DFT results

Q: What does DFT-r2SCAN give for Sc2Rh6C (Fm-3m)?
A: The reflectance at 450 nm is 54 %, the reflectance at 550 nm is 53 %, the reflectance at 633 nm is 50 % and the reflectance at 650 nm is 50 %.

Task: estimate the DFT-r2SCAN result for TiCu3Ga (Cmcm, #63).
Answer: reflectance at 450 nm 41 %, reflectance at 550 nm 45 %, reflectance at 633 nm 48 % and reflectance at 650 nm 49 %

Task: estimate the DFT-r2SCAN result for TiNb2Sb (Ama2, #40).
Answer: reflectance at 450 nm 54 %, reflectance at 550 nm 57 %, reflectance at 633 nm 57 % and reflectance at 650 nm 57 %

Task: estimate the DFT-r2SCAN result for Sr3PdZn (P21/m, #11).
Answer: reflectance at 450 nm 47 %, reflectance at 550 nm 55 %, reflectance at 633 nm 56 % and reflectance at 650 nm 55 %

Q: What does DFT-r2SCAN give for Y3Mg2Cu7 (R-3m)?
A: The reflectance at 450 nm is 47 %, the reflectance at 550 nm is 61 %, the reflectance at 633 nm is 67 % and the reflectance at 650 nm is 68 %.

Q: What does DFT-r2SCAN give for Y2Ag2In (P4/mbm, #127)?
A: The reflectance at 450 nm is 49 %, the reflectance at 550 nm is 47 %, the reflectance at 633 nm is 54 % and the reflectance at 650 nm is 55 %.

Q: What does DFT-r2SCAN give for Ba3Sn5 (Cmcm, #63)?
A: The reflectance at 450 nm is 50 %, the reflectance at 550 nm is 49 %, the reflectance at 633 nm is 48 % and the reflectance at 650 nm is 47 %.

Q: What does r2SCAN+rVV10 give for SnBi (Imm2)?
A: The reflectance at 450 nm is 83 %, the reflectance at 550 nm is 86 %, the reflectance at 633 nm is 87 % and the reflectance at 650 nm is 87 %.